Task: estimate the rev-vdW-DF2 result for orthorhombic SnBr$_2$ in Pnma.
Answer: cell volume V 371.8 Å³ and number of atoms in the cell 12

Q: What does PET-OMAD-S (machine-learned potential) give for tetragonal WMoO$_5$ in I4mm?
A: The unit cell volume (14 atoms) is 244.6 Å³.

Q: What does DFT (LDA) give for rhombohedral PbFeO$_3$ in R$\bar{3}$ (remark: doubtful)?
A: The unit cell volume (hexagonal axes, Z = 6) is 404.5 Å³.

Task: estimate the r2SCAN+rVV10 result for Ta3MoSiP3 in Pmm2.
Answer: cell volume V 123.7 Å³ and number of formula units Z 1

Task: estimate the r2SCAN+rVV10 result for rhombohedral K$_4$PN$_3$ in R3.
Answer: unit-cell volume (hexagonal axes) 475.4 Å³ and number of formula units Z 3

Task: estimate the DFT-r2SCAN result for ScAuGa in P-62m.
Answer: volume of the conventional unit cell (Z = 3) 163.8 Å³

Q: What does DFT (LDA) give for trigonal Mn$_2$CaO$_8$ in P$\bar{3}$m1?
A: The unit cell volume is 146.1 Å³, the number of formula units Z is 1 and the volume per atom is 13.28 Å³.

Q: What does DFT-r2SCAN give for trigonal UScYO$_6$ in P$\bar{3}$1c?
A: The cell volume is 249.5 Å³ and the number of formula units Z is 2.

Q: What does DFT-r2SCAN give for monoclinic ZnNi$_4$Co$_2$ in C2/m?
A: The volume of the conventional unit cell is 152.3 Å³ and the number of atoms in the cell is 14.

Q: What does DFT-r2SCAN give for tetragonal ScPrGe in I4/mmm?
A: The volume of the conventional unit cell (Z = 4) is 303.4 Å³.

Task: estimate the r2SCAN+rVV10 result for Ga2BiKI6 in R3.
Answer: conventional cell volume (hexagonal axes) 1246 Å³ and number of atoms in the cell 30

Task: estimate the DFT-r2SCAN result for orthorhombic Al$_5$GaP$_6$ in Pmm2.
Answer: unit-cell volume (12 atoms) 245.4 Å³

Q: What does DFT-PBEsol give for monoclinic CoNi$_3$SiPb$_3$ in Pm?
A: The conventional cell volume (8 atoms) is 133.9 Å³.

Q: What does DFT-PBEsol give for Lu5BiSe4 in Immm?
A: The unit cell volume (Z = 2) is 457.8 Å³.

Task: estimate the DFT-PBEsol result for hexagonal AlLuSc$_2$O$_6$ in P$\bar{6}$m2.
Answer: cell volume V 118.4 Å³ and number of formula units Z 1

Q: What does DFT-PBEsol give for cubic InNiZrLi in F$\bar{4}$3m?
A: The cell volume (16 atoms) is 246.2 Å³.

Task: estimate the r2SCAN+rVV10 result for Na2Mg(H2P2O7)2·4H2O in P21/m.
Answer: unit-cell volume (74 atoms) 739.3 Å³

Task: estimate the PET-MAD-S 1.6 (machine-learned potential) result for zinc-blende AlSb.
Answer: volume of the unit cell (Z = 4) 236.5 Å³

Q: What does DFT-PBE give for WPtSi in Pnma?
A: The unit cell volume (12 atoms) is 176.7 Å³.

Task: estimate the DFT-r2SCAN result for rhombohedral Co$_3$Mn$_2$ in R$\bar{3}$m.
Answer: unit cell volume (hexagonal axes) 180.3 Å³ and number of formula units Z 3

Q: What does PET-OMat-S+D3(BJ) (machine-learned potential) give for monoclinic ScSbSe$_2$S in Pm?
A: The unit cell volume (Z = 2) is 245.8 Å³ and the volume per atom is 24.58 Å³.

Task: estimate the r2SCAN+rVV10 result for triclinic RuTe$_7$Se$_{32}$ in P1.
Answer: volume of the unit cell (Z = 1) 1229 Å³

Task: estimate the r2SCAN+U result for monoclinic CuLiNa$_3$TeO$_6$ in C2.
Answer: unit cell volume (Z = 2) 261.8 Å³

Task: estimate the r2SCAN+U result for NaBiNi2O6 in P312.
Answer: cell volume V (Z = 1) 136.1 Å³

Q: What does MEAM (force field) give for rhombohedral Ni$_3$Cr in R$\bar{3}$m?
A: The unit cell volume (hexagonal axes) is 134.4 Å³ and the number of atoms in the cell is 12.

Q: What does DFT-r2SCAN give for GaAlAs2 in Imm2?
A: The volume of the conventional unit cell (16 atoms) is 298.7 Å³ and the volume per atom is 18.67 Å³.

Task: estimate the DFT-r2SCAN result for trigonal Al$_3$B$_5$Sb$_5$As$_3$ in P3m1.
Answer: cell volume V 322.9 Å³, number of formula units Z 1 and volume per atom 20.18 Å³

Task: estimate the DFT-r2SCAN result for rhombohedral Zn$_{16}$AgSc$_2$ in R3m.
Answer: unit cell volume (hexagonal axes, 57 atoms) 859.0 Å³

Q: What does DFT (LDA) give for orthorhombic TiTlOSe in Pmm2?
A: The cell volume (Z = 1) is 85.96 Å³ and the volume per atom is 21.49 Å³.

Task: estimate the BLYP result for orthorhombic Rh$_2$Ti in Cmmm.
Answer: volume of the unit cell 182.9 Å³, number of atoms in the cell 12 and volume per atom 15.25 Å³

Task: estimate the DFT-r2SCAN result for tetragonal ZnCu$_2$Ni in P4/mmm.
Answer: unit cell volume 46.01 Å³, number of formula units Z 1 and volume per atom 11.50 Å³

Q: What does DFT-r2SCAN give for La2Ni2Zn in Immm?
A: The volume of the unit cell is 203.4 Å³, the number of atoms in the cell is 10 and the volume per atom is 20.34 Å³.